Computed values

crystal & symmetry & system & functional & result \\
\hline
Ba4SbO6 & R-3c, #167 & - & GGA-PBEsol & density of states within about 0.4 eV of the Fermi level 0.222 states/eV per atom; shear modulus (Hill average) 34.89 GPa; Young's modulus (Hill average) 91.28 GPa; elastic constant C11 119.3 GPa; elastic constant C12 57.68 GPa; elastic constant C13 49.17 GPa \\
Ba2In2Bi2P & C2/m, #12 & Si at the Bi position, substituted fraction x = 1/8 & HSE & density of states within about 0.4 eV of the Fermi level 0.246 states/eV per atom \\